* GaAlN2 (Pmc21): HSE calculated electronic band gap 4.4 eV